## AuGaS2 [R-3m]
r²SCAN results
lowest Γ-point phonon frequency excluding acoustic modes (imaginary reported as negative): 72.25 cm⁻¹
linear CTE α_avg (300 K): 8.203 10⁻⁶/K
CTE perpendicular to c at room temperature: 9.527 10⁻⁶/K
linear thermal expansion coefficient parallel to the c axis at room temperature: 5.555 10⁻⁶/K
thermodynamic Grüneisen parameter γth at room temperature: 0.967
isobaric heat capacity at room temperature: 90.76 J/(mol K)

## Ag₂GaAlS₄ [I-4]
GGA-PBEsol results
lowest Γ-point phonon frequency excluding acoustic modes (imaginary reported as negative): 34.55 cm⁻¹
one-third of the trace of the high-frequency dielectric tensor: 6.721
linear CTE α_avg (300 K): 4.897 10⁻⁶/K
thermodynamic Grüneisen parameter γth at room temperature: 0.606
isobaric heat capacity at room temperature: 179.12 J/(mol K)
entropy at 298.15 K: 258.72 J/(mol K)

## CuHg₂AlS₄ [I-4]
PET-OMAD-S (machine-learned potential) results
lowest Γ-point phonon frequency excluding acoustic modes (imaginary reported as negative): 36.26 cm⁻¹
linear CTE α_avg (300 K): 4.580 10⁻⁶/K
thermodynamic Grüneisen parameter γth at room temperature: 0.550
isobaric heat capacity at room temperature: 181.52 J/(mol K)
entropy at 298.15 K: 282.48 J/(mol K)

## MgSc₃C [Pm-3m]
LDA results
lowest Γ-point phonon frequency excluding acoustic modes (imaginary reported as negative): 178.9 cm⁻¹
linear CTE α_avg (300 K): 7.316 10⁻⁶/K
thermodynamic Grüneisen parameter γth at room temperature: 1.007
isobaric heat capacity at room temperature: 114.70 J/(mol K)
entropy at 298.15 K: 129.35 J/(mol K)

## MgCd₂Se₃ [P-3m1]
PET-OMAD-S (machine-learned potential) results
lowest Γ-point phonon frequency excluding acoustic modes (imaginary reported as negative): 52.38 cm⁻¹
linear CTE α_avg (300 K): 21.32 10⁻⁶/K
CTE perpendicular to c at room temperature: 18.18 10⁻⁶/K
linear thermal expansion coefficient parallel to the c axis at room temperature: 27.57 10⁻⁶/K
thermodynamic Grüneisen parameter γth at room temperature: 2.308
isobaric heat capacity at room temperature: 151.62 J/(mol K)

## NbCoSi [F-43m]
PET-OMAD-S (machine-learned potential) results
lowest Γ-point phonon frequency excluding acoustic modes (imaginary reported as negative): 288.8 cm⁻¹
linear CTE α_avg (300 K): 6.934 10⁻⁶/K
thermodynamic Grüneisen parameter γth at room temperature: 1.656
isobaric heat capacity at room temperature: 65.88 J/(mol K)
entropy at 298.15 K: 67.65 J/(mol K)

## BaO [P6₃/m]
r²SCAN results
lowest Γ-point phonon frequency excluding acoustic modes (imaginary reported as negative): 36.76 cm⁻¹
linear CTE α_avg (300 K): 0.608 10⁻⁶/K
thermodynamic Grüneisen parameter γth at room temperature: 0.053
isobaric heat capacity at room temperature: 45.78 J/(mol K)
entropy at 298.15 K: 71.08 J/(mol K)
observed: BaO (Fm-3m): linear thermal expansion coefficient = 12.8 10⁻⁶/K, heat capacity = 47.78 J/(mol K); BaO (cubic, Fm-3m): standard entropy = 70 J/(mol K); BaO (rock salt, Fm-3m): Grüneisen parameter = 1.631 (298 K)

## Ca₂AsI [R-3m]
LDA results
lowest Γ-point phonon frequency excluding acoustic modes (imaginary reported as negative): 69.56 cm⁻¹
linear CTE α_avg (300 K): 18.19 10⁻⁶/K
CTE perpendicular to c at room temperature: 15.70 10⁻⁶/K
linear thermal expansion coefficient parallel to the c axis at room temperature: 23.17 10⁻⁶/K
thermodynamic Grüneisen parameter γth at room temperature: 1.481
isobaric heat capacity at room temperature: 97.88 J/(mol K)

## ZrSiN2O [Cc]
GGA-PBEsol results
lowest Γ-point phonon frequency excluding acoustic modes (imaginary reported as negative): 119.2 cm⁻¹
one-third of the trace of the high-frequency dielectric tensor: 4.402
linear CTE α_avg (300 K): -1.132 10⁻⁶/K
thermodynamic Grüneisen parameter γth at room temperature: -0.236
isobaric heat capacity at room temperature: 82.85 J/(mol K)
entropy at 298.15 K: 78.95 J/(mol K)

## KLiS [P4/nmm]
GGA-PBEsol results
lowest Γ-point phonon frequency excluding acoustic modes (imaginary reported as negative): 110.8 cm⁻¹
linear CTE α_avg (300 K): 26.80 10⁻⁶/K
CTE perpendicular to c at room temperature: 28.13 10⁻⁶/K
linear thermal expansion coefficient parallel to the c axis at room temperature: 24.13 10⁻⁶/K
thermodynamic Grüneisen parameter γth at room temperature: 1.372
isobaric heat capacity at room temperature: 69.93 J/(mol K)

## Nb₃Ru [Fm-3m]
PET-OMAD-S (machine-learned potential) results
lowest Γ-point phonon frequency excluding acoustic modes (imaginary reported as negative): 187.5 cm⁻¹
linear CTE α_avg (300 K): 7.085 10⁻⁶/K
thermodynamic Grüneisen parameter γth at room temperature: 1.781
isobaric heat capacity at room temperature: 94.88 J/(mol K)
entropy at 298.15 K: 123.28 J/(mol K)

## Bi₂Ir [Fm-3m]
GGA-PBEsol results
lowest Γ-point phonon frequency excluding acoustic modes (imaginary reported as negative): 116.1 cm⁻¹
linear CTE α_avg (300 K): 10.88 10⁻⁶/K
thermodynamic Grüneisen parameter γth at room temperature: 2.184
isobaric heat capacity at room temperature: 76.20 J/(mol K)
entropy at 298.15 K: 140.10 J/(mol K)

## HfSnSe [P4/nmm]
GGA-PBEsol results
lowest Γ-point phonon frequency excluding acoustic modes (imaginary reported as negative): 74.45 cm⁻¹
linear CTE α_avg (300 K): 10.95 10⁻⁶/K
CTE perpendicular to c at room temperature: 12.88 10⁻⁶/K
linear thermal expansion coefficient parallel to the c axis at room temperature: 7.098 10⁻⁶/K
thermodynamic Grüneisen parameter γth at room temperature: 1.863
isobaric heat capacity at room temperature: 73.89 J/(mol K)

## Rb₂TaNbO₆ [R3m]
GGA-PBEsol results
lowest Γ-point phonon frequency excluding acoustic modes (imaginary reported as negative): 139.5 cm⁻¹
one-third of the trace of the high-frequency dielectric tensor: 5.532
linear CTE α_avg (300 K): 5.521 10⁻⁶/K
thermodynamic Grüneisen parameter γth at room temperature: 0.811
isobaric heat capacity at room temperature: 202.7 J/(mol K)
entropy at 298.15 K: 215.6 J/(mol K)

## SnTiO₃ [P2₁/m]
r²SCAN results
lowest Γ-point phonon frequency excluding acoustic modes (imaginary reported as negative): 49.85 cm⁻¹
linear CTE α_avg (300 K): 6.306 10⁻⁶/K
thermodynamic Grüneisen parameter γth at room temperature: 0.338
isobaric heat capacity at room temperature: 98.05 J/(mol K)
entropy at 298.15 K: 113.75 J/(mol K)

## HgCu2SiS2Se2 [Fmm2]
GGA-PBEsol results
lowest Γ-point phonon frequency excluding acoustic modes (imaginary reported as negative): 31.62 cm⁻¹
linear CTE α_avg (300 K): 7.872 10⁻⁶/K
thermodynamic Grüneisen parameter γth at room temperature: 0.955
isobaric heat capacity at room temperature: 183.60 J/(mol K)
entropy at 298.15 K: 280.08 J/(mol K)